Computed values

We ran r2SCAN with HSE06 band edges on a F interstitial in YSrF5 [C2/c] and found that its zero-phonon line for electron capture in charge state 0 is 7.38 eV, its Franck-Condon shift dFC for capture of an electron by a center of charge 0 is 3.25 eV, its photoluminescence peak energy for radiative recombination of a conduction-band electron with the defect in charge state 0 is 4.13 eV and its PL FWHM (300 K, electron capture, initial charge 0) is 1.08 eV.